DFT results

We ran r2SCAN, against HSE06's band edges on a phosphorus dopant on an oxygen site in triclinic Al17O21N3 (space group #1) and found that its peak of the defect's emission is 2.60 eV and its defect's classical barrier to capture is 1.48 eV.